Computed values

Ca6CuPdGa6Sn4 (#189) was studied in DFT (PBEsol), where its volume of the unit cell equals 398.6 Å³ and its number of atoms in the cell equals 18.

LiVMoCl6 (#43) was studied in DFT (PBE), where its unit-cell volume (Z = 8) equals 1603 Å³.

Within BEEF-vdW, BaHfAu2Ga2 (#38) is found to have a unit cell volume of 282.7 Å³ and a number of formula units Z of 2.

Ge2Bi2Te5 (#8) was studied in r2SCAN meta-GGA, where its conventional cell volume equals 601.5 Å³, its number of formula units Z equals 2 and its volume per atom equals 33.42 Å³.

B4N3P (#187) was studied in GFN1-xTB (tight binding) (remark: doubtful: it relaxed to a cell whose proportions differ from the given one's by over 8%), where its unit cell volume (8 atoms) equals 83.97 Å³.

In2GaAlSe4 (#5) was studied in DFT (PBEsol), where its conventional cell volume equals 429.1 Å³, its number of atoms in the cell equals 16 and its volume per atom equals 26.82 Å³.

Within r2SCAN meta-GGA, YTi4Rh5 (P4/mmm) is found to have a unit-cell volume (10 atoms) of 158.0 Å³ and a volume per atom of 15.80 Å³.

Sr4Au4BiSb (#83) was studied in r²SCAN+SOC, where its unit cell volume equals 281.8 Å³, its number of atoms in the cell equals 10 and its volume per atom equals 28.18 Å³.

Within rMS-RPBEl, Ta2Mo4C3N3 (#156) is found to have a volume of the unit cell (Z = 1) of 124.2 Å³.

Within r2SCAN meta-GGA, RbK5P2 (#156) is found to have a cell volume V (8 atoms) of 287.0 Å³.

Within revTPSS, CsCl-type ScPd is found to have a conventional cell volume (Z = 1) of 35.22 Å³.

MgIn2F4 (#15) was studied in r2SCAN meta-GGA, where its cell volume V (Z = 4) equals 465.6 Å³ and its volume per atom equals 16.63 Å³.